DFT (r2SCAN) run on Rh3Y4Ge (Pmm2) finished: width of hyperbolic range = 0.00 eV, mean interband ε2 from 800 to 2500 nm = 42
DFT (r2SCAN) run on InCuCa (Pnma) finished: width of hyperbolic range = 0.00 eV, mean interband ε2 from 800 to 2500 nm = 37
DFT (r2SCAN) run on CuZn5 (Pmma) finished: width of hyperbolic range = 0.00 eV, mean interband ε2 from 800 to 2500 nm = 17
DFT (r2SCAN) run on Ga4Pd2Mg3 (C2/m) finished: width of hyperbolic range = 0.00 eV, mean interband ε2 from 800 to 2500 nm = 35
DFT (r2SCAN) run on VMo2 (Cmcm) finished: width of hyperbolic range = 0.00 eV, mean interband ε2 from 800 to 2500 nm = 50
DFT (r2SCAN) run on SnIn3Ba (Cmcm) finished: width of hyperbolic range = 0.08 eV, mean interband ε2 from 800 to 2500 nm = 28
DFT (r2SCAN) run on Ti6CN (P-31c) finished: width of hyperbolic range = 0.00 eV, mean interband ε2 from 800 to 2500 nm = 36
DFT (r2SCAN) run on ordered CaMg0.5Zn1.5Al2 (P-4m2) finished: width of hyperbolic range = 0.00 eV, mean interband ε2 from 800 to 2500 nm = 23
DFT (r2SCAN) run on Ag2AlS3 (Imm2) finished: width of hyperbolic range = 0.27 eV, mean interband ε2 from 800 to 2500 nm = 11
DFT (r2SCAN) run on Au5Ba6P (Immm) finished: width of hyperbolic range = 0.00 eV, mean interband ε2 from 800 to 2500 nm = 18
DFT (r2SCAN) run on Ni2La2Si (Immm) finished: width of hyperbolic range = 0.00 eV, mean interband ε2 from 800 to 2500 nm = 35
DFT (r2SCAN) run on CuMg3Ca4 (P4/mmm) finished: width of hyperbolic range = 0.00 eV, mean interband ε2 from 800 to 2500 nm = 10